Simulation summary

Ga2Ru2La [I4/mmm, tetragonal] | DFT (r2SCAN) | intensity reflection coefficient at 450 nm 49 % | intensity reflection coefficient at 550 nm 51 % | intensity reflection coefficient at 633 nm 50 % | intensity reflection coefficient at 650 nm 50 %
CuPdLa [C2/m, monoclinic] | DFT (r2SCAN) | intensity reflection coefficient at 450 nm 48 % | intensity reflection coefficient at 550 nm 50 % | intensity reflection coefficient at 633 nm 47 % | intensity reflection coefficient at 650 nm 47 %
YPtAl6 [P4/mmm] | DFT (r2SCAN) | intensity reflection coefficient at 450 nm 57 % | intensity reflection coefficient at 550 nm 57 % | intensity reflection coefficient at 633 nm 58 % | intensity reflection coefficient at 650 nm 58 %
Zn3NiTi2 [P6/mmm, hexagonal] | DFT (r2SCAN) | intensity reflection coefficient at 450 nm 53 % | intensity reflection coefficient at 550 nm 57 % | intensity reflection coefficient at 633 nm 59 % | intensity reflection coefficient at 650 nm 60 %
BiPtCa2 [P4/mmm, tetragonal] | r²SCAN+rVV10 | intensity reflection coefficient at 450 nm 54 % | intensity reflection coefficient at 550 nm 73 % | intensity reflection coefficient at 633 nm 76 % | intensity reflection coefficient at 650 nm 76 %
AlW2TiC2 [P6_3/mmc, hexagonal] | DFT (r2SCAN) | intensity reflection coefficient at 450 nm 45 % | intensity reflection coefficient at 550 nm 47 % | intensity reflection coefficient at 633 nm 49 % | intensity reflection coefficient at 650 nm 49 %
Sc3Mg [Immm] | DFT (r2SCAN) | intensity reflection coefficient at 450 nm 50 % | intensity reflection coefficient at 550 nm 59 % | intensity reflection coefficient at 633 nm 60 % | intensity reflection coefficient at 650 nm 60 %
TiInCuSe3 [P2_1/m, monoclinic] | DFT (r2SCAN) | intensity reflection coefficient at 450 nm 39 % | intensity reflection coefficient at 550 nm 43 % | intensity reflection coefficient at 633 nm 43 % | intensity reflection coefficient at 650 nm 43 %
MnNbSi [P-62m, hexagonal] | DFT (r2SCAN) | intensity reflection coefficient at 450 nm 49 % | intensity reflection coefficient at 550 nm 51 % | intensity reflection coefficient at 633 nm 53 % | intensity reflection coefficient at 650 nm 53 %
AuNi3La2As4 [P-4m2, tetragonal] | DFT (r2SCAN) | intensity reflection coefficient at 450 nm 42 % | intensity reflection coefficient at 550 nm 45 % | intensity reflection coefficient at 633 nm 49 % | intensity reflection coefficient at 650 nm 49 %
Ti5P2Te4 [R-3m, rhombohedral] | r²SCAN+rVV10 | intensity reflection coefficient at 450 nm 46 % | intensity reflection coefficient at 550 nm 47 % | intensity reflection coefficient at 633 nm 48 % | intensity reflection coefficient at 650 nm 48 %
SnNi2LaAs [P4/nmm, tetragonal] | DFT (r2SCAN) | intensity reflection coefficient at 450 nm 44 % | intensity reflection coefficient at 550 nm 46 % | intensity reflection coefficient at 633 nm 51 % | intensity reflection coefficient at 650 nm 51 %
Zn4NiSc [Pmma, orthorhombic] | DFT (r2SCAN) | intensity reflection coefficient at 450 nm 57 % | intensity reflection coefficient at 550 nm 53 % | intensity reflection coefficient at 633 nm 57 % | intensity reflection coefficient at 650 nm 59 %
Rh2CaBaGe2 [P4mm, tetragonal] | r²SCAN+rVV10 | intensity reflection coefficient at 450 nm 36 % | intensity reflection coefficient at 550 nm 47 % | intensity reflection coefficient at 633 nm 52 % | intensity reflection coefficient at 650 nm 52 %
Pt3DyB [P4mm, tetragonal] | DFT (r2SCAN) | intensity reflection coefficient at 450 nm 60 % | intensity reflection coefficient at 550 nm 62 % | intensity reflection coefficient at 633 nm 64 % | intensity reflection coefficient at 650 nm 63 %
AlAu4Y2Ca [R-3m, rhombohedral] | DFT (r2SCAN) | intensity reflection coefficient at 450 nm 56 % | intensity reflection coefficient at 550 nm 59 % | intensity reflection coefficient at 633 nm 59 % | intensity reflection coefficient at 650 nm 60 %
Ni8Sb [I4/mmm, tetragonal] | DFT (r2SCAN) | intensity reflection coefficient at 450 nm 59 % | intensity reflection coefficient at 550 nm 64 % | intensity reflection coefficient at 633 nm 66 % | intensity reflection coefficient at 650 nm 67 %
Ba2AgGa3Ge4 [P-4m2] | DFT (r2SCAN) | intensity reflection coefficient at 450 nm 54 % | intensity reflection coefficient at 550 nm 53 % | intensity reflection coefficient at 633 nm 54 % | intensity reflection coefficient at 650 nm 54 %
AlGaY2C [P4/mmm, tetragonal] | DFT (r2SCAN) | intensity reflection coefficient at 450 nm 54 % | intensity reflection coefficient at 550 nm 56 % | intensity reflection coefficient at 633 nm 61 % | intensity reflection coefficient at 650 nm 61 %
AuPdSrGe2 [I-4m2, tetragonal] | DFT (r2SCAN) | intensity reflection coefficient at 450 nm 44 % | intensity reflection coefficient at 550 nm 45 % | intensity reflection coefficient at 633 nm 47 % | intensity reflection coefficient at 650 nm 48 %
AuCu2Rh [P4/mmm, tetragonal] | DFT (r2SCAN) | intensity reflection coefficient at 450 nm 61 % | intensity reflection coefficient at 550 nm 64 % | intensity reflection coefficient at 633 nm 65 % | intensity reflection coefficient at 650 nm 66 %
CuPdBaSi2 [I-4m2, tetragonal] | DFT (r2SCAN) | intensity reflection coefficient at 450 nm 36 % | intensity reflection coefficient at 550 nm 37 % | intensity reflection coefficient at 633 nm 55 % | intensity reflection coefficient at 650 nm 55 %
AgGeTeSe [P4mm, tetragonal] | r²SCAN+rVV10 | intensity reflection coefficient at 450 nm 41 % | intensity reflection coefficient at 550 nm 47 % | intensity reflection coefficient at 633 nm 29 % | intensity reflection coefficient at 650 nm 27 %
Sr3Zn2Ge3 [Cmcm] | DFT (r2SCAN) | intensity reflection coefficient at 450 nm 58 % | intensity reflection coefficient at 550 nm 51 % | intensity reflection coefficient at 633 nm 51 % | intensity reflection coefficient at 650 nm 51 %
TiTa3N4 [Pm-3m] | DFT (r2SCAN) | intensity reflection coefficient at 450 nm 86 % | intensity reflection coefficient at 550 nm 91 % | intensity reflection coefficient at 633 nm 91 % | intensity reflection coefficient at 650 nm 92 %
GaRh4La2Si3 [P-4m2, tetragonal] | DFT (r2SCAN) | intensity reflection coefficient at 450 nm 44 % | intensity reflection coefficient at 550 nm 45 % | intensity reflection coefficient at 633 nm 52 % | intensity reflection coefficient at 650 nm 53 %
CaYPdCu [Amm2] | DFT (r2SCAN) | intensity reflection coefficient at 450 nm 48 % | intensity reflection coefficient at 550 nm 56 % | intensity reflection coefficient at 633 nm 57 % | intensity reflection coefficient at 650 nm 58 %
Mo3W4V [Immm, orthorhombic] | DFT (r2SCAN) | intensity reflection coefficient at 450 nm 56 % | intensity reflection coefficient at 550 nm 55 % | intensity reflection coefficient at 633 nm 60 % | intensity reflection coefficient at 650 nm 60 %
Ga2ZnPdIr2Zr3 [Amm2, orthorhombic] | DFT (r2SCAN) | intensity reflection coefficient at 450 nm 54 % | intensity reflection coefficient at 550 nm 53 % | intensity reflection coefficient at 633 nm 51 % | intensity reflection coefficient at 650 nm 51 %
MgSc2 [P-3m1, trigonal] | DFT (r2SCAN) | intensity reflection coefficient at 450 nm 59 % | intensity reflection coefficient at 550 nm 53 % | intensity reflection coefficient at 633 nm 54 % | intensity reflection coefficient at 650 nm 55 %
Co6Mg2C [Fm-3m, cubic] | DFT (r2SCAN) | intensity reflection coefficient at 450 nm 55 % | intensity reflection coefficient at 550 nm 56 % | intensity reflection coefficient at 633 nm 56 % | intensity reflection coefficient at 650 nm 57 %
SnAg4Ca5 [P4/mmm, tetragonal] | DFT (r2SCAN) | intensity reflection coefficient at 450 nm 49 % | intensity reflection coefficient at 550 nm 56 % | intensity reflection coefficient at 633 nm 68 % | intensity reflection coefficient at 650 nm 69 %